Calculated properties

Experiment gives Am (P63/mmc) a Debye temperature of 121 K (calorimetric).
Task: estimate the r²SCAN result for Am in P6$_{3}$/mmc (remark: metallic, and in good metals electrons carry most of the heat).
Answer: B/G ratio 1.66, longitudinal wave velocity 1.85 km/s, shear wave velocity 1.07 km/s, mean acoustic wave velocity 1.19 km/s, θ$_{D}$ 109 K and minimum phonon thermal conductivity 0.21 W/m·K

Task: estimate the r²SCAN result for MgPd$_{14}$In in P4/mmm (remark: metallic, and in good metals electrons carry most of the heat).
Answer: B/G ratio 3.49, longitudinal wave velocity 4.59 km/s, shear wave velocity 2.09 km/s, mean acoustic wave velocity 2.36 km/s, θ$_{D}$ 283 K and minimum phonon thermal conductivity 0.79 W/m·K